First-principles data

the Bethe-Salpeter equation (on r2SCAN's bands) run on rhombohedral Na3NdBr6 in R-3, gap: G0W0 finished: BSE binding energy of the lowest singlet exciton = 1.707 eV, E(first bright exciton) − E(S_1) = 173 meV, splitting between the lowest singlet and the first non-dark singlet = 65 meV, total oscillator strength of the lowest bright exciton = 0.36 per nm³, first bright exciton's oscillator strength in its most strongly absorbed polarisation = 1.1 per nm³, exciton singlet–triplet splitting = 154.3 meV
the Bethe-Salpeter equation (on r2SCAN's bands) run on tetragonal Sn(O2)2 in I41/amd finished: BSE binding energy of the lowest singlet exciton = 1.593 eV, exciton singlet–triplet splitting = 952.3 meV, first bright exciton's oscillator strength in its most strongly absorbed polarisation = 0.2 per nm³, total oscillator strength of the lowest bright exciton = 0.14 per nm³, splitting between the lowest singlet and the first non-dark singlet = 187 meV, E(first bright exciton) − E(S_1) = 187 meV
the Bethe-Salpeter equation (on r2SCAN's bands) run on rhombohedral CsLaTe2 in R-3m, gap: HSE06 finished: BSE binding energy of the lowest singlet exciton = 0.306 eV, exciton singlet–triplet splitting = 84.4 meV
the Bethe-Salpeter equation (on r2SCAN's bands) run on orthorhombic GeBrF3 in Cmc21 finished: BSE binding energy of the lowest singlet exciton = 2.833 eV, exciton singlet–triplet splitting = 601.7 meV, total oscillator strength of the lowest bright exciton = 0.12 per nm³, splitting between the lowest singlet and the first non-dark singlet = 0.000 meV, E(first bright exciton) − E(S_1) = 9 meV
the Bethe-Salpeter equation (on r2SCAN's bands) run on rocksalt rubidium iodide in Fm-3m finished: BSE binding energy of the lowest singlet exciton = 0.752 eV, E(first bright exciton) − E(S_1) = 0.000 meV, splitting between the lowest singlet and the first non-dark singlet = 0.000 meV, total oscillator strength of the lowest bright exciton = 7.82 per nm³, first bright exciton's oscillator strength in its most strongly absorbed polarisation = 7.8 per nm³, exciton singlet–triplet splitting = 174.8 meV; vs observed: exciton binding energy = 0.5 eV (from Wannier series, n=1 and 2 lines, optical exciton series)
the Bethe-Salpeter equation (on r2SCAN's bands) run on tetragonal tristrontium aluminate in I4/mmm finished: BSE binding energy of the lowest singlet exciton = 0.824 eV, exciton singlet–triplet splitting = 22.4 meV, splitting between the lowest singlet and the first non-dark singlet = 675 meV
the Bethe-Salpeter equation (on r2SCAN's bands) run on K3SbS3 in P213 finished: BSE binding energy of the lowest singlet exciton = 1.143 eV, exciton singlet–triplet splitting = 381.8 meV, first bright exciton's oscillator strength in its most strongly absorbed polarisation = 0.6 per nm³, total oscillator strength of the lowest bright exciton = 0.56 per nm³, splitting between the lowest singlet and the first non-dark singlet = 56 meV, E(first bright exciton) − E(S_1) = 56 meV
the Bethe-Salpeter equation (on r2SCAN's bands) run on cubic Mg3Zn12SnS16 in I-43m finished: BSE binding energy of the lowest singlet exciton = 0.229 eV